Within r2SCAN with HSE06 band edges, interstitial H in Al5C3N (P63/mmc) (in the growth that favours it most) is found to have a formation energy E_f of the defect with charge +1 for a Fermi level at the top of the valence band of -0.07 eV and a formation energy E_f of the defect with charge -1 for a Fermi level at the top of the valence band of 3.34 eV. Sn(In) in tetragonal ordered In0.5Ga0.5As (I-42d, no. 122) (at the allowed chemical potentials that minimize its formation energy) was studied in r2SCAN+rVV10 with HSE06 band edges (remark: further charges may be stable), where its formation energy E_f of the defect with charge +1 for a Fermi level at the top of the valence band equals -0.44 eV and its formation energy E_f of the defect with charge 0 for a Fermi level at the top of the valence band equals 0.41 eV. Within r2SCAN with HSE06 band edges, Mg(Ga) in cubic ordered GaSb0.125As0.875 (F-43m, no. 216) (Wyck. 16e, frac. coords 0.62 0.62 0.62, defect's lowest-energy growth limit) is found to have a formation energy E_f of the defect with charge 0 for a Fermi level at the top of the valence band of 0.80 eV and a formation energy E_f of the defect with charge -1 for a Fermi level at the top of the valence band of 0.83 eV. Cd on Zn's site in CdZnSe2 (P3m1) (in the growth that favours it most) was studied in r2SCAN+rVV10 with HSE06 band edges (remark: Its formation energy is below zero at every Fermi level, so either the crystal takes up this defect in bulk, or a competing phase that would limit it isn't listed), where its formation energy E_f of the defect with charge 0 for a Fermi level at the top of the valence band equals -0.11 eV. In(Si) in alpha-silicon nitride (P31c, no. 159) (6c site (0.08, 0.51, 0), most favorable growth conditions for this defect) was studied in r2SCAN with HSE06 band edges (remark: further charges may be stable), where its formation energy E_f of the defect with charge +1 for a Fermi level at the top of the valence band equals 4.14 eV, its formation energy E_f of the defect with charge 0 for a Fermi level at the top of the valence band equals 4.53 eV and its formation energy E_f of the defect with charge -1 for a Fermi level at the top of the valence band equals 5.53 eV. Within r2SCAN+rVV10 with HSE06 band edges, Ba(Cs) in monoclinic Cs3Tb2DyS6 (C2/m, no. 12) (Wyckoff site 4g, x = 0, y = 0.33, z = 0, growth conditions minimizing the defect's E_form) is found to have a formation energy E_f of the defect with charge +1 for a Fermi level at the top of the valence band of -1.96 eV and a formation energy E_f of the defect with charge 0 for a Fermi level at the top of the valence band of 0.99 eV. H(i) in tetragonal Cu2BeSiTe4 (I-42m, no. 121) (at the allowed chemical potentials that minimize its formation energy) was studied in r2SCAN+rVV10 with HSE06 band edges, where its formation energy E_f of the defect with charge +1 for a Fermi level at the top of the valence band equals 1.70 eV and its formation energy E_f of the defect with charge -1 for a Fermi level at the top of the valence band equals 2.01 eV. Co(Al) in rhombohedral Al6C3N2 (R-3m, no. 166) (6c site (0, 0, 0.31), most favorable growth conditions for this defect) was studied in r2SCAN with HSE06 band edges (remark: further charges may be stable), where its formation energy E_f of the defect with charge -2 for a Fermi level at the top of the valence band equals 2.08 eV. Within r2SCAN with HSE06 band edges, S(N) in orthorhombic Mg2VN3 (Cmc21, no. 36) (Wyckoff position 8b at (0.15, 0.18, 0.58), most favourable chemical potential limit for the defect) (remark: further charges may be stable) is found to have a formation energy E_f of the defect with charge 0 for a Fermi level at the top of the valence band of 2.02 eV. Li(i) in monoclinic Ge(SeO3)2 (P21/c, no. 14) (at the allowed chemical potentials that minimize its formation energy) was studied in r2SCAN with HSE06 band edges (remark: further charges may be stable), where its formation energy E_f of the defect with charge +1 for a Fermi level at the top of the valence band equals -1.99 eV. Within r2SCAN+rVV10 with HSE06 band edges, Ho on Y's site in YPSe3S (P-1) (in the growth that favours it most) is found to have a formation energy E_f of the defect with charge 0 for a Fermi level at the top of the valence band of 0.04 eV and a formation energy E_f of the defect with charge -2 for a Fermi level at the top of the valence band of 5.19 eV. Se vacancy in AgInTeSe (I212121) (in the growth that favours it most) was studied in r2SCAN+rVV10 with HSE06 band edges, where its formation energy E_f of the defect with charge +2 for a Fermi level at the top of the valence band equals 1.30 eV, its formation energy E_f of the defect with charge -1 for a Fermi level at the top of the valence band equals 2.39 eV and its formation energy E_f of the defect with charge -2 for a Fermi level at the top of the valence band equals 3.59 eV. Within r2SCAN+rVV10 with HSE06 band edges, Y(Sr) in rhombohedral SrLaAsSe (R3m, no. 160) (at the allowed chemical potentials that minimize its formation energy) is found to have a formation energy E_f of the defect with charge +1 for a Fermi level at the top of the valence band of -0.95 eV and a formation energy E_f of the defect with charge 0 for a Fermi level at the top of the valence band of 0.39 eV. In(i) in cubic calcium indate (CaIn2O4) (Fd-3m, no. 227) (at the allowed chemical potentials that minimize its formation energy) was studied in r2SCAN with HSE06 band edges, where its formation energy E_f of the defect with charge +3 for a Fermi level at the top of the valence band equals -5.38 eV and its formation energy E_f of the defect with charge 0 for a Fermi level at the top of the valence band equals 4.30 eV. La(Sr) in tetragonal strontium titanate (SrTiO3) (P4mm, no. 99) (at the allowed chemical potentials that minimize its formation energy) was studied in r2SCAN with HSE06 band edges (remark: By its imaginary polar vibration the perfect crystal would distort at 0 K, and these numbers are for the undistorted form), where its formation energy E_f of the defect with charge +1 for a Fermi level at the top of the valence band equals -3.14 eV and its formation energy E_f of the defect with charge 0 for a Fermi level at the top of the valence band equals 0.21 eV. Within r2SCAN+rVV10 with HSE06 band edges, Ag(i) in hexagonal BaAgAs (P63/mmc, no. 194) (at the allowed chemical potentials that minimize its formation energy) (remark: further charges may be stable) is found to have a formation energy E_f of the defect with charge +1 for a Fermi level at the top of the valence band of 2.02 eV, a formation energy E_f of the defect with charge 0 for a Fermi level at the top of the valence band of 2.47 eV, a formation energy E_f of the defect with charge -1 for a Fermi level at the top of the valence band of 2.81 eV and a formation energy E_f of the defect with charge -2 for a Fermi level at the top of the valence band of 3.92 eV. Within r2SCAN+rVV10 with HSE06 band edges, v(Sb) in monoclinic SbSe2 (C2/m, no. 12) (4i site, fractional coordinates 0.12, 0, 0.42, growth regime where this defect forms most readily) is found to have a formation energy E_f of the defect with charge -3 for a Fermi level at the top of the valence band of 1.78 eV. Within r2SCAN+rVV10 with HSE06 band edges, Va(Te) in sulvanite-type copper vanadium telluride (at the allowed chemical potentials that minimize its formation energy) is found to have a formation energy E_f of the defect with charge +1 for a Fermi level at the top of the valence band of 2.38 eV and a formation energy E_f of the defect with charge 0 for a Fermi level at the top of the valence band of 3.02 eV. Cl(i) in diamond-cubic germanium (at the allowed chemical potentials that minimize its formation energy) was studied in r2SCAN with HSE06 band edges, where its formation energy E_f of the defect with charge +1 for a Fermi level at the top of the valence band equals 2.76 eV, its formation energy E_f of the defect with charge 0 for a Fermi level at the top of the valence band equals 3.52 eV and its formation energy E_f of the defect with charge -1 for a Fermi level at the top of the valence band equals 4.41 eV. Within r2SCAN+rVV10 with HSE06 band edges, Ni(Mg) in tetragonal MgHgCd2S4 (I-42m, no. 121) (at the allowed chemical potentials that minimize its formation energy) is found to have a formation energy E_f of the defect with charge +1 for a Fermi level at the top of the valence band of -0.15 eV, a formation energy E_f of the defect with charge 0 for a Fermi level at the top of the valence band of 0.47 eV, a formation energy E_f of the defect with charge -1 for a Fermi level at the top of the valence band of 2.63 eV and a formation energy E_f of the defect with charge -2 for a Fermi level at the top of the valence band of 5.67 eV. H(i) in rhombohedral indium(III) bromide (InBr3) (R-3, no. 148) (at the allowed chemical potentials that minimize its formation energy) was studied in r2SCAN+rVV10 with HSE06 band edges, where its formation energy E_f of the defect with charge +1 for a Fermi level at the top of the valence band equals -0.58 eV and its formation energy E_f of the defect with charge -1 for a Fermi level at the top of the valence band equals 5.29 eV. Within r2SCAN with HSE06 band edges, S(i) in sulvanite-type copper niobium sulfide (at the allowed chemical potentials that minimize its formation energy) is found to have a formation energy E_f of the defect with charge 0 for a Fermi level at the top of the valence band of 1.24 eV and a formation energy E_f of the defect with charge -2 for a Fermi level at the top of the valence band of 6.80 eV. F on O's site in high-temperature clinoenstatite (MgSiO3) (C2/c) (site 8f at 0.12 0.25 0.16, in the growth that favours it most) was studied in r2SCAN with HSE06 band edges, where its formation energy E_f of the defect with charge +1 for a Fermi level at the top of the valence band equals -2.80 eV, its formation energy E_f of the defect with charge 0 for a Fermi level at the top of the valence band equals 2.94 eV and its formation energy E_f of the defect with charge -1 for a Fermi level at the top of the valence band equals 8.30 eV. Sc(i) in monoclinic SrSc2F8 (C2/m, no. 12) (at the allowed chemical potentials that minimize its formation energy) was studied in r2SCAN with HSE06 band edges, where its formation energy E_f of the defect with charge +3 for a Fermi level at the top of the valence band equals -15.80 eV, its formation energy E_f of the defect with charge +2 for a Fermi level at the top of the valence band equals -9.81 eV, its formation energy E_f of the defect with charge +1 for a Fermi level at the top of the valence band equals -2.88 eV and its formation energy E_f of the defect with charge 0 for a Fermi level at the top of the valence band equals 4.25 eV. Within r2SCAN+rVV10 with HSE06 band edges, v(Cl) in monoclinic NbSeCl3 (P2/c, no. 13) (Wyckoff site 4g, x = 0.36, y = 0.29, z = 0.07, growth conditions minimizing the defect's E_form) is found to have a formation energy E_f of the defect with charge +1 for a Fermi level at the top of the valence band of 0.79 eV, a formation energy E_f of the defect with charge 0 for a Fermi level at the top of the valence band of 1.54 eV and a formation energy E_f of the defect with charge -1 for a Fermi level at the top of the valence band of 4.33 eV. V(H) in monoclinic calcium acid pyrophosphate (CaH2P2O7) (C2/c, no. 15) (at the allowed chemical potentials that minimize its formation energy) was studied in r2SCAN with HSE06 band edges (remark: further charges may be stable), where its formation energy E_f of the defect with charge 0 for a Fermi level at the top of the valence band equals 1.93 eV and its formation energy E_f of the defect with charge -1 for a Fermi level at the top of the valence band equals 3.76 eV. Within r2SCAN+rVV10 with HSE06 band edges, Al vacancy in Sr3Al2As4 (C2/c) (in the growth that favours it most) (remark: further charges may be stable) is found to have a formation energy E_f of the defect with charge +3 for a Fermi level at the top of the valence band of 1.71 eV, a formation energy E_f of the defect with charge +2 for a Fermi level at the top of the valence band of 1.87 eV, a formation energy E_f of the defect with charge +1 for a Fermi level at the top of the valence band of 1.84 eV, a formation energy E_f of the defect with charge 0 for a Fermi level at the top of the valence band of 2.51 eV, a formation energy E_f of the defect with charge -1 for a Fermi level at the top of the valence band of 2.78 eV and a formation energy E_f of the defect with charge -2 for a Fermi level at the top of the valence band of 3.34 eV. F on Te's site in KNaTe (Pnma) (in the growth that favours it most) was studied in r2SCAN+rVV10 with HSE06 band edges, where its formation energy E_f of the defect with charge +1 for a Fermi level at the top of the valence band equals -0.78 eV, its formation energy E_f of the defect with charge 0 for a Fermi level at the top of the valence band equals 1.26 eV and its formation energy E_f of the defect with charge -1 for a Fermi level at the top of the valence band equals 4.50 eV. C on N's site in Ga2AlN3 (Imm2) (site 4d at 0 0.16 0.76, in the growth that favours it most) was studied in r2SCAN with HSE06 band edges, where its formation energy E_f of the defect with charge +2 for a Fermi level at the top of the valence band equals 2.92 eV, its formation energy E_f of the defect with charge +1 for a Fermi level at the top of the valence band equals 2.21 eV, its formation energy E_f of the defect with charge 0 for a Fermi level at the top of the valence band equals 2.81 eV and its formation energy E_f of the defect with charge -1 for a Fermi level at the top of the valence band equals 4.23 eV. Al vacancy in ZnAl2Te4 (I-4) (site 2b at 0 0 0.5, in the growth that favours it most) was studied in r2SCAN+rVV10 with HSE06 band edges (remark: further charges may be stable), where its formation energy E_f of the defect with charge +3 for a Fermi level at the top of the valence band equals 1.46 eV, its formation energy E_f of the defect with charge +2 for a Fermi level at the top of the valence band equals 1.65 eV, its formation energy E_f of the defect with charge +1 for a Fermi level at the top of the valence band equals 2.00 eV, its formation energy E_f of the defect with charge 0 for a Fermi level at the top of the valence band equals 2.51 eV, its formation energy E_f of the defect with charge -1 for a Fermi level at the top of the valence band equals 2.74 eV and its formation energy E_f of the defect with charge -2 for a Fermi level at the top of the valence band equals 3.90 eV. N(Se) in cubic ordered Mg0.75Hg0.25Se (P-43m, no. 215) (at the allowed chemical potentials that minimize its formation energy) was studied in r2SCAN+rVV10 with HSE06 band edges (remark: further charges may be stable), where its formation energy E_f of the defect with charge +3 for a Fermi level at the top of the valence band equals 2.87 eV, its formation energy E_f of the defect with charge +1 for a Fermi level at the top of the valence band equals 3.42 eV, its formation energy E_f of the defect with charge 0 for a Fermi level at the top of the valence band equals 3.91 eV and its formation energy E_f of the defect with charge -1 for a Fermi level at the top of the valence band equals 4.44 eV. Sb(Al) in orthorhombic Sr3AlSb3 (Cmce, no. 64) (at the allowed chemical potentials that minimize its formation energy) was studied in r2SCAN+rVV10 with HSE06 band edges, where its formation energy E_f of the defect with charge +2 for a Fermi level at the top of the valence band equals 1.07 eV, its formation energy E_f of the defect with charge +1 for a Fermi level at the top of the valence band equals 1.14 eV, its formation energy E_f of the defect with charge 0 for a Fermi level at the top of the valence band equals 1.49 eV, its formation energy E_f of the defect with charge -1 for a Fermi level at the top of the valence band equals 2.38 eV and its formation energy E_f of the defect with charge -2 for a Fermi level at the top of the valence band equals 3.40 eV.